Simulation summary

Compound & Symmetry & Theory & Remark & Result \\
\hline
rhombohedral Ge$_2$Sn$_3$ & R3m, rhombohedral & PET-MAD-S 1.6 (machine-learned potential) & - & unit cell volume (hexagonal axes) 911.5 Å³; number of formula units Z 6 \\
Cs2SiCl6 & Fm-3m & MACE-MPA-0 (machine-learned potential) & - & unit-cell volume 1139 Å³; number of atoms in the cell 36 \\
Ba2MnSi3 & Fmmm & HSE06 hybrid DFT & - & unit-cell volume (Z = 8) 1292 Å³ \\
triclinic In$_2$Sr$_2$Si$_2$PN$_5$ & P1, triclinic & r²SCAN+SOC & - & unit cell volume 190.9 Å³; number of formula units Z 1 \\
Pb2ZrO5 & P21/m & r²SCAN+rVV10 & - & volume of the conventional unit cell 453.1 Å³; number of atoms in the cell 32 \\
orthorhombic Sr$_2$V$_3$O$_{18}$Se$_5$ & Pnma, orthorhombic & HSEsol & - & unit cell volume (112 atoms) 1578 Å³ \\
monoclinic Mo$_2$S$_3$Se & P2$_1$/m, monoclinic & PET-OMat-S+D3(BJ) (machine-learned potential) & - & conventional cell volume 216.9 Å³; number of formula units Z 2; volume per atom 18.07 Å³ \\
orthorhombic BiGaKSb$_2$As & Pnma, orthorhombic & r²SCAN+rVV10 & - & unit-cell volume (24 atoms) 735.1 Å³ \\
orthorhombic LiCsSO$_4$ & Pnma, orthorhombic & optB86b-vdW & - & unit cell volume (Z = 4) 448.8 Å³ \\
Li2USnTe4 & P2/m & r²SCAN+rVV10 & - & unit cell volume 233.9 Å³; number of atoms in the cell 8; volume per atom 29.24 Å³ \\
MgCd2Zn2Se5 & I-4m2 & r²SCAN+rVV10 & - & unit cell volume 508.8 Å³; number of formula units Z 2; volume per atom 25.44 Å³ \\
monoclinic Al$_5$GaP$_6$ & Cm, monoclinic & SevenNet-0 (machine-learned potential) & - & unit cell volume 500.6 Å³; number of atoms in the cell 24; volume per atom 20.86 Å³ \\
Al₂Cu₂SSeTe₂ & C2, No. 5 & r2SCAN meta-GGA & - & unit cell volume 376.1 Å³; number of atoms in the cell 16 \\
monoclinic Al$_5$Mg$_2$ & C2/m, monoclinic & DFT (PBEsol) & - & unit cell volume 250.2 Å³; number of atoms in the cell 14 \\
hexagonal Au$_6$La$_2$Ba & P6/mmm, hexagonal & r2SCAN meta-GGA & - & cell volume V 228.6 Å³; number of atoms in the cell 9 \\
tetragonal InLiO$_2$ & I4$_1$/amd, tetragonal & DFT-LDA & - & cell volume (Z = 4) 171.1 Å³ \\
LuBi2S4Cl & C2/m & r²SCAN+rVV10 & - & unit-cell volume 378.1 Å³; number of formula units Z 2 \\
orthorhombic NiPtSi$_2$ & Pmc2$_1$, orthorhombic & r2SCAN meta-GGA & - & volume of the conventional unit cell 107.7 Å³; number of formula units Z 2 \\
Y5Sb3 & Pnma & r²SCAN+rVV10 & - & volume of the unit cell 895.0 Å³; number of atoms in the cell 32 \\
cubic CuAg$_2$NaF$_6$ & Fm-3m, cubic & r2SCAN meta-GGA & - & volume of the conventional unit cell (Z = 4) 512.0 Å³ \\
Ga2AlN2Sb & P3m1 & PET-OMat-S (machine-learned potential) & - & volume of the conventional unit cell (6 atoms) 107.8 Å³ \\
CaSnSb2O8 & C2/m & DFT (PBEsol) & doubtful: it relaxed to a cell whose proportions differ from the given one's by over 8% & unit cell volume (Z = 2) 301.3 Å³ \\
monoclinic BiSrLiS$_3$ & P2$_1$/m, monoclinic & r2SCAN meta-GGA & - & cell volume (12 atoms) 289.9 Å³ \\
rhombohedral Au$_2$O$_3$I & R-3m, rhombohedral & DFT (PBEsol) & - & unit cell volume (hexagonal axes, 36 atoms) 610.0 Å³ \\